Within r2SCAN with HSE06 band edges, Ge-site Ga (Ga_Ge) in α-PbO2-type germania (optimal growth conditions for forming the defect) (remark: further charges may be stable) is found to have a ΔE_f(q = 0) with the Fermi energy at the VBM of 1.79 eV and a ΔE_f(q = -1) with the Fermi energy at the VBM of 3.00 eV.

Within HSE06, a vacant F site (Vac_F) in Lu(SeO3)F (P21/m) (remark: further charges may be stable) is found to have a (+/0) donor level above the valence band of 4.15 eV and a (+/0) donor level below the conduction band of 1.27 eV.